Compound & Symmetry & Case & Functional & Remark & Result \\
\hline
tetragonal Nb$_4$Zn$_5$ & I4/mmm & - & r2SCAN & - & product of resistivity and electron mean free path along the least favourable axis 23.0 ×10⁻¹⁶ Ω m² \\
tetragonal Ba$_2$Mg$_3$Sn$_4$Zn & P$\bar{4}$m2 & - & r2SCAN & - & ε″ (interband, 3 eV) 18; ε″ (interband, 5 eV) 4.7 \\
monoclinic GeHO$_5$P & P2$_1$/c & - & r2SCAN & - & d$_{NN}$(H–O) 0.98 Å; d$_{NN}$(P–O) 1.53 Å; d$_{NN}$(Ge–O) 1.84 Å \\
hexagonal AlAsC$_2$Nb$_4$ & P$\bar{6}$m2 & - & r2SCAN & - & V$_{zz}$(As) -4.95 ×10²¹ V/m²; η$_Q$(As) 0.00; absolute value of the nuclear quadrupole coupling constant of arsenic 37.2 MHz; highest NQR transition frequency for As 18.6 MHz \\
triclinic Co$_6$F$_{11}$O & P1 & - & r2SCAN+U & - & m*$_{DOS}$ (electrons) 17 m_0; CB effective density of states at 300 K 1.8e+21 cm⁻³; CB1–CB2 separation within the CBM spin channel 0.17 eV; energy separation to the opposite-spin conduction band minimum 2.06 eV; hole effective mass m$_h$* 30 m_0; hole DOS effective mass 14 m_0 \\
Cu3Au2Zn3 & Pmmm & - & r2SCAN & - & mean Cu Bader volume 12.1 Å^3; mean Au Bader volume 19.3 Å^3; mean Zn Bader volume 11.9 Å^3 \\
tetragonal Ba$_7$Bi$_3$O$_2$ & I4/mmm & - & r2SCAN+rVV10 & - & d$_{NN}$(Ba–O) 2.68 Å; d$_{NN}$(Ba–Bi) 3.53 Å \\
cubic ordered Mg$_{0.75}$Zn$_{0.25}$S & P$\bar{4}$3m & zinc-on-magnesium antisite & r2SCAN with HSE06 band edges & - & (+/0) CTL above the VBM 0.07 eV; donor ionization energy (+/0) 4.03 eV \\
triclinic C$_{19}$H$_{15}$OP & P$\bar{1}$ & - & r2SCAN+rVV10 & - & V$_{zz}$(P) -12.4 ×10²¹ V/m²; η$_Q$(P) 0.05; V$_{zz}$(O) -17.5 ×10²¹ V/m²; η$_Q$(O) 0.35; absolute value of the nuclear quadrupole coupling constant of oxygen 10.8 MHz; highest NQR transition frequency for O 3.18 MHz \\
CsAgS4 & P212121 & - & r2SCAN+rVV10 & - & mean Bader charge on cesium atoms 0.83 e; mean Bader charge on silver atoms 0.38 e; mean Bader charge on sulfur atoms -0.30 e \\
rhombohedral potassium hexafluorobismuthate & R$\bar{3}$ & - & BLYP+U & - & lowest q = 0 optical phonon frequency ν$_{opt}$ (minus sign if imaginary) 51.50 cm-1 \\
monoclinic CdCu$_2$GeS$_2$Se$_2$ & C2 & sulfur monovacancy, in the growth that favours it most & r2SCAN with HSE06 band edges & further charges may be stable & formation energy at the VBM for charge state 0 1.34 eV \\